Simulation summary

ZrB3 in R-3m was studied in r²SCAN, where its cell volume (hexagonal axes, Z = 6) equals 234.7 Å³.
Within r2SCAN+rVV10, Nd7B8C8Te2SeS2 in P1 is found to have a conventional cell volume (56 atoms) of 856.8 Å³ and a volume per atom of 15.30 Å³.
Within PET-OMat-S (machine-learned potential), alpha-CsCl is found to have a volume of the conventional unit cell of 74.56 Å³ and a number of atoms in the cell of 2.
Within r²SCAN, ReCoNi4 in P-6 is found to have a unit cell volume (6 atoms) of 66.84 Å³ and a volume per atom of 11.14 Å³.
Within GGA-PBE, Ge2ZrTiO8 in P-42m is found to have a volume of the conventional unit cell of 127.4 Å³, a number of formula units Z of 1 and a volume per atom of 10.62 Å³.
Within r²SCAN, Mg2Ni3Si Laves phase is found to have a cell volume V (hexagonal axes, 18 atoms) of 232.3 Å³.
Ti3Al2N2 in R-3m was studied in r2SCAN+rVV10, where its unit-cell volume (hexagonal axes) equals 264.8 Å³ and its number of atoms in the cell equals 21.
Within r²SCAN, Ti2NbMo2 in R-3m is found to have a volume of the unit cell (hexagonal axes, 15 atoms) of 246.4 Å³ and a volume per atom of 16.43 Å³.
BiCdO2Cl in P21/m was studied in vdW-DF2, where its unit cell volume (Z = 2) equals 212.9 Å³.
Within PET-OMAD-S+D3(BJ) (machine-learned potential), Al5As3Sb2 in I-4m2 is found to have a conventional cell volume of 489.8 Å³ and a number of formula units Z of 2.
Within GGA-PBEsol, Zn3Se2S in I-4m2 is found to have a conventional cell volume (Z = 2) of 255.7 Å³ and a volume per atom of 21.31 Å³.
NaBaSnBiO6 in F-43m was studied in SevenNet-0 (machine-learned potential), where its volume of the conventional unit cell equals 594.0 Å³ and its number of atoms in the cell equals 40.